r²SCAN predicts that cubic MgHfPtCu in F4̄3m has a density of states at the Fermi level of 0.52 per eV per atom.